Within HSE06, the point defect Sn$_{\mathrm{In}}$ in spinel MgIn$_2$S$_4$ is found to have a trap level E$_t$ − E$_v$ (+1/0) of 2.17 eV, a donor ionization energy (+1/0) of 0.58 eV, an acceptor ionization energy (0/-1) of 2.21 eV and a trap depth E$_c$ − E$_t$ (0/-1) of 0.54 eV.
F$_{\mathrm{O}}$-Ca$_{\mathrm{Hf}}$ in monoclinic HfO$_2$ was studied in HSE06 (remark: the host may rearrange around Ca_Hf–F_O(+1)), where its trap level E$_t$ − E$_v$ (+1/-1) equals 0.94 eV and its trap depth E$_c$ − E$_t$ (+1/-1) equals 4.74 eV.
The point defect V$_{\mathrm{S}}$ in monoclinic NaSbS$_2$ was studied in r²SCAN with HSE06 band edges, where its trap level E$_t$ − E$_v$ (+2/0) equals 0.31 eV and its trap depth E$_c$ − E$_t$ (+2/0) equals 1.26 eV.
Within DD-RSH-CAM, the point defect V$_{\mathrm{O}}$ in beta-PbO (remark: further charges may be stable) is found to have a trap level E$_t$ − E$_v$ (+2/0) of 2.34 eV and a trap depth E$_c$ − E$_t$ (+2/0) of 1.04 eV.